Formula; Symmetry; Theory; Result
NaAlSe2; Cc, No. 9; r2SCAN meta-GGA; net magnetic moment 0.00 μB/formula unit
SnIrTe; P2_1/c, No. 14; r2SCAN+rVV10; magnetic moment per formula unit 0.00 μB